With r2SCAN+U, we obtain for NaCoAsO4 (R-3) a nearest neighbours (As–O) of 1.65 Å, a nearest neighbours (Co–O) of 2.07 Å and a nearest neighbours (Na–O) of 2.21 Å.